crystal  symmetry  functional  result
Cu2SeO6  P-1  r2SCAN+rVV10  unit cell volume 901.4 Å³; number of atoms in the cell 72; volume per atom 12.52 Å³
TiTaSe4  P2/m  rev-vdW-DF2  conventional cell volume 130.6 Å³; number of formula units Z 1
ordered WSe0.5Te1.5  P21/m  r2SCAN+D3(BJ)  cell volume 299.3 Å³; number of atoms in the cell 12; volume per atom 24.94 Å³
Pb6S3SeTe2  Cm  GGA-PBEsol  unit cell volume 834.4 Å³; number of formula units Z 2
SnGe3O8  Pmmm  GGA-PBEsol  volume of the conventional unit cell 121.8 Å³; number of formula units Z 1
MgZn3O2S2  C2  GGA-PBEsol  cell volume (16 atoms) 245.6 Å³; volume per atom 15.35 Å³
BaAuGa2Ge  I-4m2  r²SCAN  unit-cell volume (10 atoms) 228.3 Å³
intermetallic Pt3In4Sn  R-3m  r2SCAN+rVV10  cell volume (hexagonal axes, Z = 3) 498.5 Å³